Calculated properties

According to PBEsol+DMFT, NiPd3 (P4/nmm) has a Sommerfeld coefficient of 40.36 mJ/(mol K²). According to r2SCAN, MgPd5Zn4 (P4/mmm) has a hull distance of 7 meV per atom, a cohesive energy (E_coh) of 3.43 eV/atom, an electronic density of states at the Fermi level N(EF) of 0.23 per eV per atom, an unenhanced Sommerfeld coefficient γ of 5.3 mJ/(mol K²) and a D_calc of 9.52 g/cm3.